Q: What does DFT-r2SCAN give for ScCoH6 [C2/c]?
A: The calculated density is 3.46 g/cm³, the decomposition energy (negative if stable) is 56 meV atom⁻¹ and the atomisation energy per atom is 3.12 eV/atom.

Q: What does DFT-r2SCAN give for AgPbMgF5 [P21/c]?
A: The calculated density is 6.77 g/cm³ and the atomisation energy per atom is 4.16 eV/atom.

Q: What does DFT-r2SCAN give for AlBiO3 [Cm, no. 8]?
A: The calculated density is 7.92 g/cm³, the decomposition energy (negative if stable) is 50 meV atom⁻¹ and the atomisation energy per atom is 5.13 eV/atom.
Experimentally, AlBiO3 (perovskite, R3c) has a density of 8.201 g/cm³ (from unit-cell volume).

Task: estimate the DFT-r2SCAN result for SnZr6BAs [P-6, no. 174].
Answer: calculated density 7.01 g/cm³, decomposition energy (negative if stable) 20 meV atom⁻¹, atomisation energy per atom 5.88 eV/atom and DOS at the Fermi level 0.35 per eV per atom

Task: estimate the DFT-r2SCAN result for magnesium metagermanate [Pmma, no. 51].
Answer: calculated density 4.20 g/cm³ and atomisation energy per atom 5.09 eV/atom
In the lab, MgGeO3 (ilmenite, R-3) shows a density of 4.97 g/cm³.

Q: What does DFT-PBE give for CrY2H6 [Fm-3m, no. 225]?
A: The calculated density is 4.58 g/cm³ and the atomisation energy per atom is 3.40 eV/atom.

Task: estimate the DFT-r2SCAN result for Li3BAs2Se8 [I-4, no. 82].
Answer: calculated density 4.11 g/cm³ and atomisation energy per atom 3.01 eV/atom

Task: estimate the DFT-r2SCAN result for Fe5Al3O12 [Pc].
Answer: calculated density 4.58 g/cm³, decomposition energy (negative if stable) 71 meV atom⁻¹ and atomisation energy per atom 5.63 eV/atom

Task: estimate the DFT-PBEsol result for Pt2ZnGe3 [Pn-3m].
Answer: calculated density 10.67 g/cm³ and DOS at the Fermi level 0.29 per eV per atom

Task: estimate the DFT-PBEsol result for sodium aluminum hexahydride [R-3, no. 148].
Answer: calculated density 1.50 g/cm³
In the lab, Na3AlH6 (P21/c) shows a density of 1.455 g/cm³.

Task: estimate the DFT-r2SCAN result for SnAlCuS4 [I-4, no. 82].
Answer: calculated density 3.65 g/cm³, decomposition energy (negative if stable) 32 meV atom⁻¹ and atomisation energy per atom 3.96 eV/atom
Experiment gives SnAlCuS4 (spinel, Fd-3m) a density of 4.171 g/cm³ (X-ray density).

Q: What does DFT-r2SCAN give for strontium bromide [P-3m1, no. 164]?
A: The calculated density is 3.52 g/cm³, the decomposition energy (negative if stable) is 39 meV atom⁻¹ and the atomisation energy per atom is 3.87 eV/atom.
As measured, SrBr2 (P4/n) has a density of 4216 kg/m³ (297 K) and a cohesive energy of 3.83 eV per atom (heats of formation).

Q: What does DFT-r2SCAN give for Li2CuAsO4 [Pc]?
A: The calculated density is 4.12 g/cm³ and the atomisation energy per atom is 4.28 eV/atom.

Q: What does r²SCAN+D4 give for Si3H3OBr7·H2O [P1, no. 1]?
A: The calculated density is 2.69 g/cm³.

Task: estimate the DFT-r2SCAN result for AlMg2LiS4 [P3m1, no. 156].
Answer: calculated density 2.33 g/cm³

Q: What does DFT-PBE give for TiS [Pm-3m]?
A: The calculated density is 4.66 g/cm³, the decomposition energy (negative if stable) is 379 meV atom⁻¹, the atomisation energy per atom is 5.28 eV/atom and the DOS at the Fermi level is 0.36 per eV per atom.
In the lab, TiS (P63/mmc) shows a density of 4.46 g/cm³.

Q: What does r²SCAN+rVV10 give for Au2S3O12 [P-1, no. 2]?
A: The calculated density is 3.71 g/cm³ and the atomisation energy per atom is 3.92 eV/atom.

Task: estimate the DFT-r2SCAN result for Sc2LuLaO6 [Pmc21, no. 26].
Answer: calculated density 6.58 g/cm³, decomposition energy (negative if stable) 41 meV atom⁻¹ and atomisation energy per atom 7.14 eV/atom

Q: What does r²SCAN+rVV10 give for K2ReP2 [Ibam]?
A: The calculated density is 4.03 g/cm³, the decomposition energy (negative if stable) is -7 meV atom⁻¹, the atomisation energy per atom is 3.87 eV/atom and the DOS at the Fermi level is 0.49 per eV per atom.

Task: estimate the r²SCAN+U result for CrTiF6 [I4/mmm].
Answer: calculated density 2.86 g/cm³ and decomposition energy (negative if stable) 77 meV atom⁻¹

Q: What does r²SCAN+rVV10 give for alpha-gallium germanium telluride?
A: The calculated density is 5.40 g/cm³, the decomposition energy (negative if stable) is -3 meV atom⁻¹ and the atomisation energy per atom is 3.48 eV/atom.
As measured, it has a density of 5.3 g/cm³ (rhombohedral, directly measured, below X-ray density).

Task: estimate the DFT-r2SCAN result for Gd2Ir6Be11 [R-3m].
Answer: calculated density 11.30 g/cm³, atomisation energy per atom 5.41 eV/atom and DOS at the Fermi level 0.13 per eV per atom

Q: What does DFT-PBEsol give for Ra2AcNbO6 [C2/m]?
A: The calculated density is 8.51 g/cm³.

Q: What does DFT-PBE give for LaTi2Si2 [I4/mmm]?
A: The calculated density is 4.83 g/cm³, the decomposition energy (negative if stable) is 84 meV atom⁻¹, the atomisation energy per atom is 5.44 eV/atom and the DOS at the Fermi level is 1.14 per eV per atom.